Computed values

Calculations on La3Au4Ge2 (No. 12) with r²SCAN yield an enthalpy of formation of -0.94 eV atom⁻¹.

Calculations on La2CrNi3As4 (No. 115) with r²SCAN yield an ωp of 3.06 eV, a root-mean-square Fermi velocity of 3.94 ×10⁵ m/s, a figure of merit ρ0λ of 23.3 ×10⁻¹⁶ Ω m², a smallest principal plasma frequency of 2.20 eV, a largest principal plasma frequency of 3.41 eV and a resistivity scaling figure of merit ρλ for the best axis of 18.5 ×10⁻¹⁶ Ω m².

Calculations on SrAu2O4(110)/hexagonal BN(0001) with r²SCAN+rVV10 yield a work of interfacial separation of 0.459 J/m², a shortest interatomic distance across the interface of 1.51 Å and a dipole potential step across the interface of 0.0602 eV.

Calculations on ordered ZnSnSb1.5As0.5 (No. 5) with r²SCAN + SOC (remark: The undoped crystal's own electrons and holes change the coefficient by 10 μV/K or more up to 10¹⁸ per cm³ at 300 K, up to 10¹⁹ at 600 K and up to 10²⁰ at 900 K, and the second set's often at heavier doping and lower temperature too. Those values, of which some even have their sign reversed, hang on the gap, and on giving electrons and holes the same relaxation time. r2SCAN usually makes a gap too narrow. HSE06 gives these bands a gap of 0.35 eV) yield an intrinsic thermopower along the most conductive direction at 600 K of -66 μV K⁻¹, an intrinsic thermopower along the most conductive direction at 900 K of -63 μV K⁻¹, an intrinsic Seebeck coefficient along the second most conductive axis at 600 K of -99 μV K⁻¹ and an intrinsic Seebeck coefficient along the second most conductive axis at 900 K of -83 μV K⁻¹.